r²SCAN+rVV10 predicts that B2F5O2Sb (space group P-1) has a unit cell volume (20 atoms) of 250.6 Å³ and a volume per atom of 12.53 Å³.